Ba7Nb(BO3)6 (R-3)
functional: r2SCAN meta-GGA
isochoric heat capacity (50 K): 147 J/(mol K)
isochoric heat capacity (100 K): 307 J/(mol K)
isochoric heat capacity (200 K): 467 J/(mol K)
isochoric heat capacity (298 K): 560 J/(mol K)
isochoric heat capacity (600 K): 698 J/(mol K)
isochoric heat capacity (1000 K): 755 J/(mol K)

orthorhombic CuMnCrS4 (Imma, No. 74)
functional: r2SCAN meta-GGA
isochoric heat capacity (50 K): 24.5 J/(mol K)
isochoric heat capacity (100 K): 76.3 J/(mol K)
isochoric heat capacity (200 K): 134.4 J/(mol K)
isochoric heat capacity (298 K): 154.7 J/(mol K)
isochoric heat capacity (600 K): 169.4 J/(mol K)
isochoric heat capacity (1000 K): 172.9 J/(mol K)

monoclinic Ca2ScWO6 (P21/c, No. 14)
functional: r²SCAN+U
isochoric heat capacity (50 K): 25 J/(mol K)
isochoric heat capacity (100 K): 81 J/(mol K)
isochoric heat capacity (200 K): 159 J/(mol K)
isochoric heat capacity (298 K): 197 J/(mol K)
isochoric heat capacity (600 K): 233 J/(mol K)
isochoric heat capacity (1000 K): 243 J/(mol K)

hexagonal Y2AgAuO4 (P-6m2, No. 187)
functional: r2SCAN meta-GGA
isochoric heat capacity (50 K): 50.4 J/(mol K)
isochoric heat capacity (100 K): 87.2 J/(mol K)
isochoric heat capacity (200 K): 139.2 J/(mol K)
isochoric heat capacity (298 K): 165.6 J/(mol K)
isochoric heat capacity (600 K): 189.6 J/(mol K)
isochoric heat capacity (1000 K): 196.0 J/(mol K)